{"compound": "intermetallic Ca₂PdBi₂", "space_group": "C2/m", "method": "r2SCAN+rVV10", "occupation n_4d per Pd atom": 9.5, "Pd 4d-band center vs. EF (occupied states) [eV]": -2.96, "occupation n_6s per Bi atom": 1.8, "Bi 6s-band center vs. EF (occupied states) [eV]": -11.12, "occupation n_6p per Bi atom": 4.2, "Bi 6p-band center vs. EF (occupied states) [eV]": -2.62}
{"compound": "C₁₅H₁₁CrNO₃", "space_group": "P1̄", "method": "r2SCAN+rVV10", "cell volume per atom [Å^3/atom]": 10}
{"compound": "intermetallic Mn₃Pd₄Al", "space_group": "I4/mmm", "method": "DFT (r2SCAN)", "⟨V_Bader⟩(Mn) [Å3]": 11.5, "⟨V_Bader⟩(Pd) [Å3]": 18.9, "⟨V_Bader⟩(Al) [Å3]": 7.4}
{"compound": "HfGeSe3", "space_group": "Pnma", "method": "r2SCAN+rVV10 shifted to the HSE06 gap", "calculated blueshift of the absorption onset from the bandgap [eV]": 0.14, "direct-transition absorption onset at α = 10 × 10⁴ cm⁻¹ [eV]": 2.17, "linear absorption coefficient (direct transitions, 589 nm) [per μm]": 2.5, "ideal solar conversion efficiency of a 0.5 micron thick PV cell without phonon-assisted absorption [%]": 24.2}
{"compound": "Sn₃SbTe₄", "space_group": "I4/mmm", "method": "r2SCAN+rVV10", "ρλ product along the least favorable axis [×10⁻¹⁶ Ω m²]": 31.5}
{"compound": "intermetallic SrIrAuGa₂", "space_group": "P4/nmm", "method": "DFT (r2SCAN)", "elastic constant C11 [GPa]": 140, "elastic constant C12 [GPa]": 57.6, "elastic constant C13 [GPa]": 95.3, "elastic constant C33 [GPa]": 134, "elastic constant C44 [GPa]": 29.2, "elastic constant C66 [GPa]": 8.7}
{"compound": "amorphous Al₃NO₃", "system": "C_Al defect", "method": "hybrid DFT (HSE06)", "remark": "this method failed its lab check in oxides; a learned potential made the glass", "σ of ε(+1/0) − E_VBM over sites [eV]": 0.66, "σ of ε(0/-1) − E_VBM over sites [eV]": 0.87, "σ of ε(+1/-1) − E_VBM over sites [eV]": 0.76}
{"compound": "Na₃PaGe₂Se₆", "space_group": "C2/m", "method": "r2SCAN+rVV10 shifted to the HSE06 gap", "refractive index n for 589 nm light polarised normal to (001)": 2.74, "refractive index for 589 nm light polarised parallel to the a-axis": 3.36, "refractive index along the b axis at 589 nm": 3.36}
{"compound": "LiInGeO4", "space_group": "Pnma", "system": "holes", "method": "HSE06 + spin-orbit coupling", "max. power factor/τ (T = 300 K) [×10¹⁰ W/(m K² s)]": 13, "max. power factor/τ (T = 600 K) [×10¹⁰ W/(m K² s)]": 25, "max. power factor/τ (T = 900 K) [×10¹⁰ W/(m K² s)]": 27}
{"compound": "lithium palladium plutonium oxide Li₄PdPuO₆", "space_group": "C2", "method": "DFT (r2SCAN)", "E above hull [meV atom⁻¹]": 78, "crystal binding energy relative to isolated atoms [eV/atom]": 4.63, "density [g cm⁻³]": 6.48, "SOC-corrected formation energy [eV/atom]": -2.089}
{"compound": "TaFe6Ga", "space_group": "P4/mmm", "system": "-3% uniaxial strain along [001]", "method": "DFT-PBEsol", "average DOS within approximately ±0.2 eV of the Fermi level [states/eV per atom]": 0.909, "DOS spin polarization near EF [%]": -43.80, "largest on-site spin moment [μ_B]": 2.100, "strain energy [meV atom⁻¹]": 4.473, "applied uniaxial stress (σ > 0 for tension) [GPa]": -3.131}
{"compound": "Pb2MnF11", "space_group": "Ibam", "method": "r2SCAN + spin-orbit coupling", "magnetocrystalline anisotropy coefficient [MJ/m³]": 0.60, "magnetic anisotropy energy (MAE) [meV per magnetic atom]": 0.76}
{"compound": "Na2LiGaAs2", "space_group": "Cmce", "method": "DFT (r2SCAN)", "elastic constant C44 [GPa]": 24.1, "elastic constant C55 [GPa]": 40.3, "elastic constant C66 [GPa]": 20.8}
{"compound": "Cu6GeWSe8", "space_group": "P63mc", "method": "r2SCAN shifted to the HSE06 gap", "refractive index for 589 nm light polarised normal to the c axis": 3.36, "refractive index n in the crystallographic c direction at λ = 589 nm": 3.38}
{"compound": "orthorhombic inverse perovskite Sr₃SiO", "system": "p-type transport", "method": "r2SCAN + spin-orbit coupling", "remark": "The undoped crystal's own electrons and holes change the coefficient by 10 μV/K or more up to 10¹⁸ per cm³ at 600 K and up to 10¹⁹ at 900 K, and the second set's often at heavier doping and lower temperature too. Those values hang on the gap, and on giving electrons and holes the same relaxation time. r2SCAN usually makes a gap too narrow. HSE06 gives these bands a gap of 0.71 eV", "absolute Seebeck coefficient S(T = 900 K) at doping level N = 1e+18 cm⁻³ [uV/K]": 88, "absolute Seebeck coefficient S(T = 900 K) at doping level N = 1e+19 cm⁻³ [uV/K]": 351, "absolute Seebeck coefficient S(T = 900 K) at doping level N = 1e+20 cm⁻³ [uV/K]": 218, "absolute Seebeck coefficient S(T = 900 K) at doping level N = 1e+21 cm⁻³ [uV/K]": 71}
{"compound": "CrNiAl2", "space_group": "P4/mmm", "method": "DFT (r2SCAN)", "calculated VBM–CBM gap [eV]": 0.0}
{"compound": "RbLu(SO₄)₂", "space_group": "P2/c", "system": "free carriers (electrons)", "method": "r2SCAN + spin-orbit coupling", "max. power factor/τ (T = 300 K) [×10¹⁰ W/(m K² s)]": 2.8, "max. power factor/τ (T = 600 K) [×10¹⁰ W/(m K² s)]": 6.1, "max. power factor/τ (T = 900 K) [×10¹⁰ W/(m K² s)]": 10}
{"compound": "intermetallic NiPtCu", "space_group": "Imm2", "method": "DFT (r2SCAN)", "⟨V_Bader⟩(Ni) [Å3]": 10.6, "⟨V_Bader⟩(Pt) [Å3]": 17.0, "⟨V_Bader⟩(Cu) [Å3]": 10.5}
{"compound": "B1 MgSe", "system": "ε_[111] = -2.25%, uniaxial", "method": "hybrid DFT (HSE06)", "calculated lowest direct bandgap [eV]": 3.459, "expt.": "unstrained MgSe (zincblende, F-43m): band gap 4.0 eV"}
{"compound": "Ba2CaBi2", "space_group": "Cmc21", "method": "r2SCAN+rVV10", "E above hull [meV atom⁻¹]": 1, "crystal binding energy relative to isolated atoms [eV/atom]": 3.51, "density [g cm⁻³]": 5.61, "SOC-corrected formation energy [eV/atom]": -1.135}
{"compound": "NH₄PO₂F₂", "space_group": "Pnma", "method": "r2SCAN+rVV10", "density [g cm⁻³]": 2.06}
{"compound": "TaMnNi2", "space_group": "P4/mmm", "method": "DFT (r2SCAN)", "ωp [eV]": 4.36, "Fermi-surface rms average of vF [×10⁵ m/s]": 4.81, "λ × ρ0 [×10⁻¹⁶ Ω m²]": 13.8, "smallest intraband plasma frequency [eV]": 4.32, "maximum plasma frequency [eV]": 4.38, "product of resistivity and electron mean free path along the most favourable axis [×10⁻¹⁶ Ω m²]": 13.6}
{"compound": "Zr₂N₂S", "space_group": "P6₃/mmc", "system": "(101̄0) slab", "method": "r2SCAN+rVV10", "surface energy σ [J/m^2]": 1.5}
{"compound": "intermetallic RaTl", "space_group": "Cmcm", "system": "(010) slab", "method": "DFT (r2SCAN)", "surface energy σ [J/m^2]": 0.2}
{"compound": "calcium vanadium oxide Ca₅V₃O₁₃", "space_group": "P6₃/m", "method": "DFT (r2SCAN)", "cell volume per atom [Å^3/atom]": 14}
{"compound": "intermetallic La₄Rh", "space_group": "I4₁/amd", "method": "DFT (r2SCAN)", "volume magnetization μ0M [T]": 0.051, "spin polarisation P(EF) [%]": 13}
{"compound": "La2Ir", "space_group": "P42/mnm", "method": "DFT (r2SCAN)", "La 5d contribution to N(EF) in states per eV per La atom": 0.80, "La 4f contribution to N(EF) in states per eV per La atom": 0.074, "Ir 5d contribution to N(EF) in states per eV per Ir atom": 0.10}
{"compound": "intermetallic MgLaCu₂", "space_group": "Fm3̄m", "method": "DFT (r2SCAN)", "cell volume per atom [Å^3/atom]": 20}
{"compound": "strontium gallium oxide SrGa₁₂O₁₉", "space_group": "P6₃/mmc", "method": "r2SCAN+rVV10", "bulk modulus B0 [GPa]": 203}
{"compound": "silver gold germanide AgAu₅Ge", "space_group": "P4/mmm", "method": "DFT (r2SCAN)", "cell volume per atom [Å^3/atom]": 18}
{"compound": "ZrHSeBr", "space_group": "R3m", "method": "r2SCAN+rVV10", "magnitude of e²qQ/h at the Br site [MHz]": 51.1, "highest nuclear quadrupole resonance frequency of bromine [MHz]": 25.5}
{"compound": "In4Se3S2", "space_group": "C2/m", "system": "at 300 K", "method": "r2SCAN+rVV10", "median mean free path of heat-carrying phonons [nm]": 17, "median velocity of the phonons responsible for heat conduction [km s⁻¹]": 1.8, "median τph (heat carriers) [ps]": 8.1}